Calculated properties

[r2SCAN] CoIr6Pt (C2/m): plasma frequency = 5.32 eV, rms Fermi velocity = 4.02 ×10⁵ m/s, resistivity times mean free path = 7.87 ×10⁻¹⁶ Ω m², lowest plasma frequency = 5.00 eV, highest plasma frequency = 5.59 eV, resistivity times mean free path along best axis = 7.21 ×10⁻¹⁶ Ω m²
[r2SCAN] Cr2 Ga1 Ni9 (P4/mmm, #123): plasma frequency = 2.95 eV, rms Fermi velocity = 1.93 ×10⁵ m/s, resistivity times mean free path = 13.7 ×10⁻¹⁶ Ω m², lowest plasma frequency = 2.40 eV, highest plasma frequency = 3.19 eV, resistivity times mean free path along best axis = 11.4 ×10⁻¹⁶ Ω m²
[r2SCAN] Cr1 Ir1 Pt2 (P4/mmm, #123): plasma frequency = 6.30 eV, rms Fermi velocity = 4.55 ×10⁵ m/s, resistivity times mean free path = 6.25 ×10⁻¹⁶ Ω m², lowest plasma frequency = 6.10 eV, highest plasma frequency = 6.68 eV, resistivity times mean free path along best axis = 5.61 ×10⁻¹⁶ Ω m²
[r2SCAN] BaCu2Zn (R-3m): plasma frequency = 5.15 eV, rms Fermi velocity = 6.08 ×10⁵ m/s, resistivity times mean free path = 13.0 ×10⁻¹⁶ Ω m², lowest plasma frequency = 3.19 eV, highest plasma frequency = 5.89 eV, resistivity times mean free path along best axis = 10.7 ×10⁻¹⁶ Ω m²
[r2SCAN] Ir6GaAl5 (Cmmm): plasma frequency = 4.36 eV, rms Fermi velocity = 7.11 ×10⁵ m/s, resistivity times mean free path = 23.3 ×10⁻¹⁶ Ω m², lowest plasma frequency = 4.34 eV, highest plasma frequency = 4.39 eV, resistivity times mean free path along best axis = 23.1 ×10⁻¹⁶ Ω m²
[r2SCAN] B2 Cd1 O6 Yb2 (C2/m, #12): plasma frequency = 1.03 eV, rms Fermi velocity = 1.17 ×10⁵ m/s, resistivity times mean free path = 132 ×10⁻¹⁶ Ω m², lowest plasma frequency = 0.90 eV, highest plasma frequency = 1.18 eV, resistivity times mean free path along best axis = 115 ×10⁻¹⁶ Ω m²
[r2SCAN+rVV10] Li1 N1 Sn1 (C2/m, #12): plasma frequency = 0.67 eV, rms Fermi velocity = 2.63 ×10⁵ m/s, resistivity times mean free path = 356 ×10⁻¹⁶ Ω m², lowest plasma frequency = 0.48 eV, highest plasma frequency = 0.94 eV, resistivity times mean free path along best axis = 186 ×10⁻¹⁶ Ω m²
[r2SCAN] Cu1 Mg1 Ni14 (Amm2, #38): plasma frequency = 5.21 eV, rms Fermi velocity = 3.35 ×10⁵ m/s, resistivity times mean free path = 8.19 ×10⁻¹⁶ Ω m², lowest plasma frequency = 4.84 eV, highest plasma frequency = 5.54 eV, resistivity times mean free path along best axis = 6.92 ×10⁻¹⁶ Ω m²